* monoclinic Ga₅P₄Sb [Cm, No. 8]: optB88-vdW (remark: doubtful: it includes the strain energy of another functional's geometry) ΔH_f -0.3 eV/atom
* tetragonal Ba₂NaAuO₄ [P4/mmm, No. 123]: DFT-PBEsol ΔH_f -1.8 eV/atom
* cubic HfMnFe₄ [F-43m, No. 216]: DFT (r2SCAN) ΔH_f -0.1 eV/atom
* rhombohedral Ag₄Co₃IrTe₈ [R-3m, No. 166]: hybrid DFT (HSE06) (remark: doubtful: it includes the strain energy of another functional's geometry) ΔH_f -0.2 eV/atom
* orthorhombic Cu₂CdHfSe₄ [Aem2, No. 39]: DFT (r2SCAN) ΔH_f -0.7 eV/atom
* tetragonal MnIr₂Co [P4/mmm, No. 123]: SevenNet-0 (machine-learned potential) ΔH_f -0.1 eV/atom
* SrCaZnP2 [Cmc21]: DFT (r2SCAN) ΔH_f -1.2 eV/atom
* rhombohedral RhAu₃Sb₂ [R-3m, No. 166]: r2SCAN+rVV10 ΔH_f -0.1 eV/atom